| compound | symmetry | case | functional | remark | result |
|---|---|---|---|---|---|
| Tl2HgTcCl8 | P-1 | - | r²SCAN+rVV10 | - | energy separation to the next valence band of the same spin 0.03 eV |
| Ca3InSb3 | Pnma | - | r²SCAN+rVV10 shifted to the HSE06 gap | - | real part of the refractive index for E ∥ a at 589 nm 4.31; refractive index n along [010] at λ = 589 nm 4.57; refractive index n_c at 589 nm 4.23 |
| Ba2LaNbO6 | R-3 | using the Ba2LaBiO6 cell parameters | r2SCAN | - | average nearest-neighbor distance 2.220 Å; average distance from the Nb site to its 6 nearest neighbors 2.026 Å |
| DyAl3C3 | P63/mmc | - | r2SCAN | - | electron effective mass in the ab plane 0.25 m0; electron m* (∥ c) 0.59 m0 |
| Zr3RuO | Cmcm | (021) surface, ending in half a plane of O over Zr | r2SCAN | - | electron work function 3.81 eV |
| MnW2Cl10 | C2/c | - | r²SCAN+U+rVV10 | - | E_hull 15 meV per atom; mass per unit volume 4.01 g/cm³ |
| PdGa5/GaSb(100) metal-semiconductor junction | - | - | r²SCAN with HSE06 band edges | this method failed its lab check | Schottky barrier Φ_n 0.47 eV; Schottky barrier Φ_p 0.07 eV |
| MoMnRhSi | F-43m | - | r2SCAN | - | elastic shear modulus 102 GPa; elastic modulus 264 GPa; ν 0.29; mass per unit volume 8.75 g/cm³; modulus of hydrostatic compression 214 GPa; A_U 0.13 |
| GdIr2B2 | Fddd | - | r2SCAN | - | elastic tensor component C11 228 GPa; elastic tensor component C12 166 GPa; elastic tensor component C13 214 GPa; elastic tensor component C22 347 GPa; elastic tensor component C23 139 GPa; elastic tensor component C33 263 GPa |
| Na2Pd6P | Fm-3m | - | r2SCAN | - | volume per atom 16.4 Å³ per atom |
| Zr4As3 | I-43d | - | r2SCAN | - | unscreened Drude plasma frequency ħω_p 3.00 eV; energy of the lowest-lying plasmon 18.63 eV; −ε′/ε″ (633 nm) 0.17; solar absorptance α_s (opaque) 45 %; luminous transmittance of a 10 nm thick film 31 %; average interband ε₂ between 800 and 2500 nm 36 |
| AlB6As7 | R3 | - | PBEsol+D3 | - | theoretical band gap E_g 1.25 eV |